First-principles data

Crystal  Symmetry  Method  Result
HgAl5  P2/m  PBE+D3  volume of the unit cell 104.3 Å³; number of atoms in the cell 6; volume per atom 17.38 Å³
hexagonal Be3BN3  P6_3, #173  DFT (r2SCAN)  volume of the unit cell (Z = 2) 98.98 Å³
BaSrHfTiO6  Pmm2  DFT (PBE)  volume of the unit cell 136.8 Å³; number of formula units Z 1
CaTe2O7  P212121  DFT (r2SCAN)  volume of the unit cell 560.8 Å³; number of atoms in the cell 40
tetragonal Au4Ti3Zr  P4mm, #99  PET-MAD-S 1.6 (machine-learned potential)  volume of the unit cell (8 atoms) 141.9 Å³; volume per atom 17.73 Å³
rhombohedral Al4InP4As  R3m, #160  DFT (LDA)  volume of the unit cell (hexagonal axes) 644.8 Å³; number of formula units Z 3
tetragonal TiZnBi2O6  I4mm, #107  HSE06+D3  volume of the unit cell (Z = 2) 256.4 Å³
orthorhombic TiCaO3  Imma, #74  rigid-ion Morse (force field)  volume of the unit cell (Z = 4) 225.6 Å³
KAg2PS4  I-42m  r2SCAN0  volume of the unit cell 363.4 Å³; number of atoms in the cell 16
cubic PtTi3  Pm-3n, #223  DFT (PBEsol)  volume of the unit cell (8 atoms) 123.4 Å³; volume per atom 15.43 Å³
tetragonal Cu2Bi2YO4Se2  I4/mmm, #139  r2SCAN+rVV10  volume of the unit cell (Z = 2) 364.3 Å³
cubic Ge5C3  P-43m, #215  DFT (PBE)  volume of the unit cell 119.7 Å³; number of formula units Z 1
monoclinic Sc2O3  C2/m, #12  MACE-MPA-0 (machine-learned potential)  volume of the unit cell (20 atoms) 247.3 Å³
Nb3Mo5  Im-3m  DFT (PBEsol)  volume of the unit cell (Z = 2) 256.3 Å³
Y3ScPd8Cu4  Immm  SevenNet-l3i5 (machine-learned potential)  volume of the unit cell 545.5 Å³; number of formula units Z 2
tetragonal La2SrSe2F4  I4/mmm, #139  DFT (r2SCAN)  volume of the unit cell (Z = 2) 344.9 Å³